Computed values

formula  space group  case  theory  remark  result
ScMgAg  P-62m  -  r2SCAN meta-GGA  -  volume 20.7 Å³ per atom
Bi$_{2}$SbGaTe$_{6}$  #8  sheet, 1 layer  r²SCAN+rVV10  -  cleavage energy 0.31 J/m²
SnPtTe  #29  -  r2SCAN meta-GGA  -  density 10.46 g/cm³; energy above competing phases -93 meV/atom; cohesive energy 4.30 eV/atom
Al$_{8}$Mn$_{4}$Th  #139  -  r2SCAN meta-GGA  -  density 5.34 g/cm³; energy above competing phases -5 meV/atom; cohesive energy 4.01 eV/atom; states at Fermi level 0.44 per eV per atom
Ni$_{3}$Mn$_{12}$CrSi$_{26}$  #1  -  r2SCAN meta-GGA  the magnetic order is undecided  largest atomic moment 0.55 μB; magnetisation 0.00 T
BiLiSe$_{2}$  #166  -  HSE06 hybrid DFT  -  theoretical least direct gap 1.57 eV; density 6.46 g/cm³; energy above competing phases -7 meV/atom
GdHfH4  P4/mmm  -  r2SCAN meta-GGA  -  net magnetic moment 1.19 μB per atom
Rb2Zn3S4  Ibam  -  r2SCAN meta-GGA  -  density 3.81 g/cm³; energy above competing phases -25 meV/atom; cohesive energy 3.13 eV/atom
AlB2-type niobium diboride  #191  -2% uniaxial strain along [11-20]  PET-MAD-S 1.6 (machine-learned potential)  without LO-TO splitting  highest zone-center phonon frequency 808 cm⁻¹
B2 YAu  Pm-3m  -  DFT-LDA  -  density of states within about 0.2 eV of the Fermi level 0.615 states/eV per atom; mean Fermi velocity 6.014 10⁵ m/s
Cd2SnGeO6  R3  -  DFT (PBEsol)  -  lowest optical phonon at the zone centre (negative if imaginary) 77.21 cm⁻¹
Ti$_{2}$Bi$_{2}$Sr$_{2}$OF$_{2}$  #139  -  PBEsol+DMFT at 600 K  -  magnetic ions' share of the states at the poorer edge of the gap by DMFT, taken as 0 if there is no gap or a wide band sets it 0.0 %
Li5GaPb  R3m  -  r2SCAN meta-GGA  -  bulk modulus 29 GPa
ordered SnTe$_{0.5}$Se$_{1.5}$  #164  -  r²SCAN+rVV10  -  volume 28.0 Å³ per atom
SbF3  R-3  -  r²SCAN+rVV10  -  net magnetic moment 0.00 μB per atom
CuTi  #166  -  SevenNet-l3i5 (machine-learned potential)  -  lowest optical phonon at the zone centre (negative if imaginary) 108.7 cm⁻¹